Computed values

[r2SCAN0] Sr3Bi2 in P-3m1, As substituting for Bi, 1 in 12: calculated largest gap near EF = 1.690 eV, calculated energy gap between occupied and unoccupied states = 1.690 eV